Calculated properties

Q: What does r2SCAN+U+rVV10 give for VF3·2H2O (P21/c)?
A: The net magnetic moment is 0.00 μB/atom.